Computed values

At the r2SCAN level, Sr₂Pd₃In in R3̄m, No. 166 shows an Im ε_inter at ħω = 0.5 eV of 34, an Im ε_inter at ħω = 0.75 eV of 45, an Im ε_inter at ħω = 1 eV of 41, an Im ε_inter at ħω = 1.25 eV of 32, an Im ε_inter at ħω = 1.5 eV of 20 and an Im ε_inter at ħω = 2 eV of 11.
At the r2SCAN level, Pt₆Ga₈Ge in R3̄, No. 148 shows an Im ε_inter at ħω = 0.5 eV of 36, an Im ε_inter at ħω = 0.75 eV of 33, an Im ε_inter at ħω = 1 eV of 26, an Im ε_inter at ħω = 1.25 eV of 24, an Im ε_inter at ħω = 1.5 eV of 24 and an Im ε_inter at ħω = 2 eV of 25.
At the r2SCAN+rVV10 level, Ba₂GaBi₄ in I4/mmm, No. 139 shows an Im ε_inter at ħω = 3 eV of 5.7 and an Im ε_inter at ħω = 5 eV of 4.6.
At the r2SCAN level, La₂Ir₃AuGa₄ in P4̄m2, No. 115 shows an Im ε_inter at ħω = 3 eV of 12 and an Im ε_inter at ħω = 5 eV of 8.4.
According to r2SCAN, CaBe₁₃ in Fm3̄c, No. 226 has an Im ε_inter at ħω = 0.5 eV of 28, an Im ε_inter at ħω = 0.75 eV of 22, an Im ε_inter at ħω = 1 eV of 23, an Im ε_inter at ħω = 1.25 eV of 32, an Im ε_inter at ħω = 1.5 eV of 33 and an Im ε_inter at ħω = 2 eV of 22.
At the r2SCAN level, Ba₂In₃Al₄Sn in P4̄m2, No. 115 shows an Im ε_inter at ħω = 3 eV of 15 and an Im ε_inter at ħω = 5 eV of 4.2.
According to r2SCAN, BiAlTaO6 in P312 has an Im ε_inter at ħω = 0.5 eV of 0.00, an Im ε_inter at ħω = 0.75 eV of 0.00, an Im ε_inter at ħω = 1 eV of 0.25, an Im ε_inter at ħω = 1.25 eV of 1.6, an Im ε_inter at ħω = 1.5 eV of 1.6 and an Im ε_inter at ħω = 2 eV of 4.2.
According to r2SCAN, tetragonal Mn2Sb in P4/nmm has an Im ε_inter at ħω = 3 eV of 11 and an Im ε_inter at ħω = 5 eV of 10.
At the r2SCAN+rVV10 level, cubic antiperovskite La₃AlN shows an Im ε_inter at ħω = 0.5 eV of 3.2, an Im ε_inter at ħω = 0.75 eV of 16, an Im ε_inter at ħω = 1 eV of 22, an Im ε_inter at ħω = 1.25 eV of 24, an Im ε_inter at ħω = 1.5 eV of 40 and an Im ε_inter at ħω = 2 eV of 16.
According to r2SCAN+rVV10, SrCuBiSb in P4/nmm, No. 129 has an Im ε_inter at ħω = 0.5 eV of 55, an Im ε_inter at ħω = 0.75 eV of 23, an Im ε_inter at ħω = 1 eV of 9.4, an Im ε_inter at ħω = 1.25 eV of 3.4, an Im ε_inter at ħω = 1.5 eV of 1.9 and an Im ε_inter at ħω = 2 eV of 3.6.
According to r2SCAN, Ca2IrAgC in P4/mmm has an Im ε_inter at ħω = 3 eV of 8.4 and an Im ε_inter at ħω = 5 eV of 3.4.
At the r2SCAN+rVV10 level, CuBrCl₃ in P1̄, No. 2 shows an Im ε_inter at ħω = 0.5 eV of 29, an Im ε_inter at ħω = 0.75 eV of 18, an Im ε_inter at ħω = 1 eV of 6.6, an Im ε_inter at ħω = 1.25 eV of 7.7, an Im ε_inter at ħω = 1.5 eV of 5.7 and an Im ε_inter at ħω = 2 eV of 3.9.
At the r2SCAN level, ErOs2 in P63/mmc shows an Im ε_inter at ħω = 0.5 eV of 82, an Im ε_inter at ħω = 0.75 eV of 60, an Im ε_inter at ħω = 1 eV of 46, an Im ε_inter at ħω = 1.25 eV of 34, an Im ε_inter at ħω = 1.5 eV of 36 and an Im ε_inter at ħω = 2 eV of 35.
According to r2SCAN, BaSrPt₄Sn₂ in P6̄m2, No. 187 has an Im ε_inter at ħω = 0.5 eV of 32, an Im ε_inter at ħω = 0.75 eV of 15, an Im ε_inter at ħω = 1 eV of 6.9, an Im ε_inter at ħω = 1.25 eV of 4.7, an Im ε_inter at ħω = 1.5 eV of 5.3 and an Im ε_inter at ħω = 2 eV of 8.3.
According to r2SCAN, TaFe₃B₂ in P6/mmm, No. 191 has an Im ε_inter at ħω = 3 eV of 17 and an Im ε_inter at ħω = 5 eV of 9.5.
At the r2SCAN level, Ni3PtGa4 in R3 shows an Im ε_inter at ħω = 3 eV of 15 and an Im ε_inter at ħω = 5 eV of 12.